Q: What does r2SCAN+rVV10 give for C9H24Cl2N2O (space group P-1)?
A: The field gradient Vzz (O) is -16.6 ×10²¹ V/m², the field gradient's asymmetry (O) is 0.97, the quadrupole coupling size (O) is 10.3 MHz and the highest NQR line (O) is 2.73 MHz.

Q: What does r²SCAN give for Mo2P (space group P21/m)?
A: The field gradient Vzz (P) is 1.13 ×10²¹ V/m² and the field gradient's asymmetry (P) is 0.96.

Q: What does r2SCAN+rVV10 give for Rb3PbPu3S8 (space group R-3m)?
A: The field gradient Vzz (Rb) is -4.85 ×10²¹ V/m², the field gradient's asymmetry (Rb) is 0.88, the quadrupole coupling size (Rb) is 15.7 MHz, the highest NQR line (Rb) is 8.78 MHz, the field gradient Vzz (Pb) is 1.56 ×10²¹ V/m² and the field gradient's asymmetry (Pb) is 0.27.

Q: What does r²SCAN give for Cu2InTeS2 (space group Cc)?
A: The field gradient Vzz (In) is -3.92 ×10²¹ V/m², the field gradient's asymmetry (In) is 0.67, the quadrupole coupling size (In) is 73.2 MHz, the highest NQR line (In) is 11.7 MHz, the field gradient Vzz (Te) is 15.8 ×10²¹ V/m² and the field gradient's asymmetry (Te) is 0.79.